Formula; Space group; System; Theory; Remark; Result
Sc4N2Se3; C2/m, monoclinic; -; BEEF-vdW; doubtful; hole effective mass m_h* harmonically averaged over directions 0.752 m₀
monoclinic HfO2; -; diffusion of the W_Hf-v_Hf complex, charge state -2; RPA+ on r2SCAN's orbitals; "The r2SCAN search in the smaller supercell gave a path whose top lies 0.2 eV above this path's highest saddle in that same cell; this method missed its lab check"; [0 0 1] migration barrier 3.47 eV
Hf2Pd2GaSb; I-42d, tetragonal; -; r2SCAN shifted to the HSE06 gap; -; "refractive index extrapolated to infinite wavelength 4.22; electronic dielectric constant 17.8; refractive index n (λ = 589 nm) 4.82; Δn (long-wavelength limit) 0.016; birefringence value (Δn) at λ = 589 nm 0.253; E_onset (direct absorption, α = 1/μm) 1.10 eV"
Zr3Pd2CuAl3; P-62m, hexagonal; -; DFT (r2SCAN); -; "absorption cross section per particle volume (C_abs/V) for a small sphere immersed in water, 400 to 700 nm 15 μm²/μm³; absorption cross section per particle volume (C_abs/V) for a small sphere immersed in water, 700 to 1350 nm 3.9 μm²/μm³"